Calculated properties

Formula, Space group, observed, Method, Remark, Result
Hf2HgBBi2, C2/m, -, DFT-PBEsol, -, ρ_calc 11.73 g cm⁻³; energy relative to competing phases 63 meV/atom; density of states at the Fermi level 0.31 per eV per atom
Cd2Te3I2Br2, P-3m1, -, r2SCAN+D4, -, ρ_calc 5.62 g cm⁻³; energy relative to competing phases 44 meV/atom
ScP2Se6, R3, -, r2SCAN+rVV10, -, ρ_calc 4.14 g cm⁻³
nickel monogermanide, P213, -, DFT-r2SCAN, -, ρ_calc 8.559 g cm⁻³; mean nearest-neighbor separation 2.428 Å; lattice parameter a 4.671 Å; average distance from the Ge site to its 7 nearest neighbors 2.504 Å
K3Na2Hf3Ti4Te14, P-3m1, -, DFT-r2SCAN, -, ρ_calc 5.69 g cm⁻³; energy relative to competing phases 41 meV/atom; cohesive energy per atom 3.87 eV atom⁻¹; density of states at the Fermi level 0.41 per eV per atom
orthorhombic magnesium germanium nitride, Pna21, "density = 4.41 g/cm³ (X-ray density, X-ray powder diffraction)", DFT-r2SCAN, -, ρ_calc 4.42 g cm⁻³; energy relative to competing phases -255 meV/atom; cohesive energy per atom 4.53 eV atom⁻¹
amorphous aluminum niobium tantalum oxide (Al0.52Nb0.25Ta0.23O1.98), -, -, r2SCAN+rVV10, a learned potential made the glass, volumetric mass density 4.883 g cm⁻³; Young's modulus 106.579 GPa; mean coordination of the cations 5.127; mean bond length ⟨d⟩ 1.894 Å; E_form -3.056 eV atom⁻¹
Cs6P2Se5S, Cm, -, DFT-HSE06, -, ρ_calc 3.948 g cm⁻³; mean nearest-neighbor separation 2.798 Å; lattice parameter a 11.48 Å; b 11.45 Å; c lattice constant 8.232 Å; β (conventional cell) 91.64 deg